Calculated properties

r²SCAN run on Sc2TeSe2 [R-3m] finished: unit cell volume (hexagonal axes) = 410.2 Å³, number of formula units Z = 3, volume per atom = 27.35 Å³
r²SCAN run on Nb2Ba4O9 [P6_3/m] finished: unit cell volume = 531.3 Å³, number of formula units Z = 2